Computed values

With HSE06+BSE, we obtain for H<sub>6</sub>PdRb<sub>2</sub> (Fm-3m, #225) an energy of the lowest optically active exciton of 3.857 eV and a refractive index at 589 nm including excitonic effects of 1.961.